When Sr2YGaS5 (Cmc21, no. 36) is calculated with DFT (r2SCAN), the n(Y 4d) per atom summed over filled states is 1.8, the n(Ga 4s) per atom summed over filled states is 1.0, the centre of gravity of the occupied Ga 4s states with respect to the top of the valence band is -7.33 eV, the n(Ga 4p) per atom summed over filled states is 1.7, the n(S 3p) per atom summed over filled states is 5.0 and the centre of gravity of the occupied S 3p states with respect to the top of the valence band is -1.62 eV.
We ran DFT (r2SCAN) on Fe3Ni3P2 (C2, no. 5) and found that its n(Fe 3d) per atom summed over filled states is 6.7, its occupied Fe 3d band center relative to the Fermi level is -2.84 eV, its n(Ni 3d) per atom summed over filled states is 8.9, its occupied Ni 3d band center relative to the Fermi level is -2.40 eV, its n(P 3p) per atom summed over filled states is 3.9 and its occupied P 3p band center relative to the Fermi level is -5.91 eV.
We ran DFT (r2SCAN) on AgC3O4N (Pbca, no. 61) and found that its n(Ag 4d) per atom summed over filled states is 9.9, its centre of gravity of the occupied Ag 4d states with respect to the top of the valence band is -1.62 eV, its n(C 2p) per atom summed over filled states is 2.2, its centre of gravity of the occupied C 2p states with respect to the top of the valence band is -6.13 eV, its n(O 2p) per atom summed over filled states is 4.5 and its centre of gravity of the occupied O 2p states with respect to the top of the valence band is -4.41 eV.
We ran DFT (r2SCAN) on Pd8AuAl2 (Immm, no. 71) and found that its n(Pd 4d) per atom summed over filled states is 9.4, its occupied Pd 4d band center relative to the Fermi level is -2.59 eV, its n(Au 5d) per atom summed over filled states is 9.7, its occupied Au 5d band center relative to the Fermi level is -4.29 eV, its n(Al 3p) per atom summed over filled states is 1.9 and its occupied Al 3p band center relative to the Fermi level is -3.73 eV.
We ran r2SCAN+rVV10 on Rb2CdGeI6 (R-3, no. 148) and found that its n(Rb 4p) per atom summed over filled states is 6.0, its centre of gravity of the occupied Rb 4p states with respect to the top of the valence band is -10.44 eV, its n(Cd 4d) per atom summed over filled states is 10, its centre of gravity of the occupied Cd 4d states with respect to the top of the valence band is -8.36 eV, its n(Ge 4s) per atom summed over filled states is 1.9 and its centre of gravity of the occupied Ge 4s states with respect to the top of the valence band is -6.61 eV.
We ran DFT (r2SCAN) on Nd2NCl2F (Ibam, no. 72) and found that its n(F 2p) per atom summed over filled states is 5.6 and its centre of gravity of the occupied F 2p states with respect to the top of the valence band is -5.74 eV.
We ran r2SCAN+rVV10 on C14H9BrO3S (P21, no. 4) and found that its n(S 3p) per atom summed over filled states is 3.6, its centre of gravity of the occupied S 3p states with respect to the top of the valence band is -3.55 eV, its n(Br 4p) per atom summed over filled states is 5.0 and its centre of gravity of the occupied Br 4p states with respect to the top of the valence band is -2.99 eV.
When Pd5HgSe (P4/mmm, no. 123) is calculated with DFT (r2SCAN), the n(Pd 4d) per atom summed over filled states is 9.4, the occupied Pd 4d band center relative to the Fermi level is -2.58 eV, the n(Hg 5d) per atom summed over filled states is 9.9, the occupied Hg 5d band center relative to the Fermi level is -7.25 eV, the n(Se 4p) per atom summed over filled states is 4.2 and the occupied Se 4p band center relative to the Fermi level is -5.70 eV.
When BaAgZn2 (Pmmn, no. 59) is calculated with DFT (r2SCAN), the n(Ba 5p) per atom summed over filled states is 6.0, the occupied Ba 5p band center relative to the Fermi level is -14.16 eV, the n(Ag 4d) per atom summed over filled states is 9.9, the occupied Ag 4d band center relative to the Fermi level is -5.07 eV, the n(Zn 3d) per atom summed over filled states is 10 and the occupied Zn 3d band center relative to the Fermi level is -7.46 eV.
When ZrGeF6 (Fm-3m, no. 225) is calculated with DFT (r2SCAN), the n(Zr 4d) per atom summed over filled states is 1.5, the centre of gravity of the occupied Zr 4d states with respect to the top of the valence band is -4.65 eV, the n(Ge 4s) per atom summed over filled states is 1.9, the centre of gravity of the occupied Ge 4s states with respect to the top of the valence band is -3.89 eV, the n(Ge 4p) per atom summed over filled states is 0.7 and the centre of gravity of the occupied Ge 4p states with respect to the top of the valence band is -5.02 eV.
When BaSr3Au3 (Cmcm, no. 63) is calculated with DFT (r2SCAN), the n(Ba 5p) per atom summed over filled states is 6.0, the occupied Ba 5p band center relative to the Fermi level is -14.56 eV, the n(Au 5d) per atom summed over filled states is 9.9 and the occupied Au 5d band center relative to the Fermi level is -4.77 eV.
We ran r2SCAN+rVV10 on TlPa2S5 (I4/mcm, no. 140) and found that its n(S 3p) per atom summed over filled states is 4.3 and its centre of gravity of the occupied S 3p states with respect to the top of the valence band is -2.85 eV.
When AgPtRhO4 (Imma, no. 74) is calculated with DFT (r2SCAN), the n(Ag 4d) per atom summed over filled states is 9.8, the centre of gravity of the occupied Ag 4d states with respect to the top of the valence band is -2.28 eV, the n(Pt 5d) per atom summed over filled states is 7.7, the centre of gravity of the occupied Pt 5d states with respect to the top of the valence band is -4.24 eV, the n(Rh 4d) per atom summed over filled states is 7.3 and the centre of gravity of the occupied Rh 4d states with respect to the top of the valence band is -2.25 eV.
We ran DFT (r2SCAN) on Zr2VMn3 (R-3m) and found that its n(Zr 4d) per atom summed over filled states is 3.2, its occupied Zr 4d band center relative to the Fermi level is -1.77 eV, its n(V 3d) per atom summed over filled states is 3.9, its occupied V 3d band center relative to the Fermi level is -1.75 eV, its n(Mn 3d) per atom summed over filled states is 5.7 and its occupied Mn 3d band center relative to the Fermi level is -2.32 eV.
When Ba3Mg2P4 (C2/m) is calculated with r2SCAN+rVV10, the n(Ba 5p) per atom summed over filled states is 6.0, the occupied Ba 5p band center relative to the Fermi level is -13.58 eV, the n(P 3p) per atom summed over filled states is 4.7 and the occupied P 3p band center relative to the Fermi level is -2.32 eV.
When ZnMnAsO6 (P-31c) is calculated with r2SCAN+U, the n(Zn 3d) per atom summed over filled states is 9.9, the occupied Zn 3d band center relative to the Fermi level is -4.16 eV, the n(Mn 3d) per atom summed over filled states is 4.8, the occupied Mn 3d band center relative to the Fermi level is -3.99 eV, the n(As 4s) per atom summed over filled states is 0.6 and the occupied As 4s band center relative to the Fermi level is -9.40 eV.
When HoAl3C3 (P63/mmc, no. 194) is calculated with DFT (r2SCAN), the n(Ho 5d) per atom summed over filled states is 2.0, the n(Al 3p) per atom summed over filled states is 1.5, the n(C 2p) per atom summed over filled states is 3.8 and the centre of gravity of the occupied C 2p states with respect to the top of the valence band is -2.97 eV.
When Ca3In2 (P42/mnm) is calculated with DFT (r2SCAN), the n(In 5s) per atom summed over filled states is 1.5, the occupied In 5s band center relative to the Fermi level is -5.28 eV, the n(In 5p) per atom summed over filled states is 3.1 and the occupied In 5p band center relative to the Fermi level is -1.49 eV.
When β-PbAlO(BO3) is calculated with DFT (r2SCAN), the n(Pb 6s) per atom summed over filled states is 1.7, the centre of gravity of the occupied Pb 6s states with respect to the top of the valence band is -5.54 eV, the n(Pb 6p) per atom summed over filled states is 1.0, the centre of gravity of the occupied Pb 6p states with respect to the top of the valence band is -2.82 eV, the n(Al 3p) per atom summed over filled states is 0.7 and the centre of gravity of the occupied Al 3p states with respect to the top of the valence band is -4.78 eV.
We ran DFT (r2SCAN) on Sr2Cu3AuAs4 (P-4m2, no. 115) and found that its n(Cu 3d) per atom summed over filled states is 9.7, its occupied Cu 3d band center relative to the Fermi level is -3.12 eV, its n(Au 5d) per atom summed over filled states is 9.7, its occupied Au 5d band center relative to the Fermi level is -4.89 eV, its n(As 4s) per atom summed over filled states is 1.8 and its occupied As 4s band center relative to the Fermi level is -11.16 eV.
When TiNi3Al2 (P4/mmm, no. 123) is calculated with DFT (r2SCAN), the n(Ti 3d) per atom summed over filled states is 2.9, the occupied Ti 3d band center relative to the Fermi level is -2.02 eV, the n(Ni 3d) per atom summed over filled states is 8.9, the occupied Ni 3d band center relative to the Fermi level is -2.45 eV, the n(Al 3p) per atom summed over filled states is 2.5 and the occupied Al 3p band center relative to the Fermi level is -4.48 eV.
When LaY6Pd3 (Cmc21, no. 36) is calculated with DFT (r2SCAN), the n(Pd 4d) per atom summed over filled states is 9.2 and the occupied Pd 4d band center relative to the Fermi level is -3.69 eV.
When Cr3NiB6 (Amm2, no. 38) is calculated with DFT (r2SCAN), the n(Cr 3d) per atom summed over filled states is 5.1, the occupied Cr 3d band center relative to the Fermi level is -2.85 eV, the n(Ni 3d) per atom summed over filled states is 8.7, the occupied Ni 3d band center relative to the Fermi level is -2.88 eV, the n(B 2p) per atom summed over filled states is 2.6 and the occupied B 2p band center relative to the Fermi level is -5.81 eV.
We ran r2SCAN+rVV10 on C4H12AlN (P21/c, no. 14) and found that its n(N 2p) per atom summed over filled states is 4.0, its centre of gravity of the occupied N 2p states with respect to the top of the valence band is -3.61 eV, its n(H 1s) per atom summed over filled states is 0.8, its centre of gravity of the occupied H 1s states with respect to the top of the valence band is -3.63 eV, its n(Al 3p) per atom summed over filled states is 1.3 and its centre of gravity of the occupied Al 3p states with respect to the top of the valence band is -1.46 eV.